Calculated properties

We ran r²SCAN on BaSr2LaPd (P4/mmm, #123) and found that its elastic constant (C11) is 37.4 GPa, its elastic constant (C12) is 10.8 GPa, its elastic constant (C13) is 16.2 GPa, its elastic constant (C33) is 53.2 GPa, its elastic constant (C44) is 13.8 GPa and its elastic constant (C66) is 6.5 GPa.
We ran RPA+ on r2SCAN's orbitals on W migration by the interstitial mechanism in InGaZnO4 (ordered crystalline, charge +4) (remark: In r2SCAN a form with the displaced host atom further from the guest, or the host further rearranged, lies up to 0.8 eV below the lowest compact form; this method missed its lab check) and found that its migration barrier (along [0 1 0]) is 1.25 eV.
When Ba2AlGeP (P21/m, #11) is calculated with r2SCAN+rVV10, the mean phonon frequency (Ba) is 80 cm-1, the mean phonon frequency (Al) is 258 cm-1, the mean phonon frequency (Ge) is 118 cm-1 and the mean phonon frequency (P) is 230 cm-1.
We ran HSE on W2GaC (R3m, #160) and found that its calculated band gap is 0.0 eV.